First-principles data

BaSrMgP$_{2}$ (Cmc2$_{1}$) was studied in DFT (PBEsol), where its conventional cell volume (Z = 4) equals 553.4 Å³ and its volume per atom equals 27.67 Å³.